Computed values

DFT (r2SCAN) predicts that rhombohedral Li2RhGa2 (R-3m, no. 166) has a volume of the unit cell (hexagonal axes, Z = 3) of 208.2 Å³ and a volume per atom of 13.88 Å³. DFT (PBEsol) gives orthorhombic BaCaZr2O6 (Amm2, no. 38) a volume of the unit cell of 286.4 Å³ and a number of atoms in the cell of 20. DFT (PBE) predicts that cubic Si4SnGe3 (Pm-3m, no. 221) has a volume of the unit cell of 154.0 Å³ and a number of atoms in the cell of 8. SevenNet-0 (machine-learned potential) gives Al3Cu4 (I4/mmm) a volume of the unit cell of 184.0 Å³ and a number of formula units Z of 2.